## Sc<sub>2</sub>HfSiO<sub>7</sub> (Cm)
PBEsol results
conventional cell volume (22 atoms): 284.3 Å³

## Hf2PdH2 (I4/mmm)
r²SCAN results
conventional cell volume: 124.7 Å³
number of atoms in the cell: 10

## La<sub>9</sub>Y<sub>2</sub>Sc (P4/mmm)
r²SCAN results
volume of the unit cell (12 atoms): 441.0 Å³
volume per atom: 36.75 Å³

## GaSCl (P3m1)
r2SCAN+rVV10 results
unit cell volume: 69.96 Å³
number of atoms in the cell: 3
volume per atom: 23.32 Å³

## BaAg2SiSe4 (I-42m)
MS1 results
unit cell volume (16 atoms): 426.5 Å³

## LiZnAl<sub>2</sub> (P4/mmm)
PBEsol results
conventional cell volume: 60.80 Å³
number of atoms in the cell: 4

## FeCo3B4 (Pm)
PBEsol results
unit cell volume (8 atoms): 60.48 Å³
volume per atom: 7.560 Å³

## ordered Zn<sub>0.5</sub>Cd<sub>0.5</sub>Se<sub>0.25</sub>Te<sub>0.75</sub> (R3m)
MACE-MPA-0 (machine-learned potential) results
unit-cell volume (hexagonal axes): 756.9 Å³
number of atoms in the cell: 24
volume per atom: 31.54 Å³

## Hf2InS (R3m)
PET-MAD-S 1.6 (machine-learned potential) results
unit cell volume (hexagonal axes, 12 atoms): 237.2 Å³
volume per atom: 19.76 Å³

## HfGeO<sub>4</sub> (I-4m2)
SevenNet-l3i5 (machine-learned potential) results
volume of the conventional unit cell: 151.8 Å³
number of formula units Z: 2
volume per atom: 12.65 Å³

## Sr<sub>2</sub>SnZrO<sub>6</sub> (Amm2)
MACE-MPA-0 (machine-learned potential) results
conventional cell volume: 286.9 Å³
number of atoms in the cell: 20

## SrNiCu2Ga4 (R-3m)
r²SCAN results
unit cell volume (hexagonal axes, 24 atoms): 411.4 Å³
volume per atom: 17.14 Å³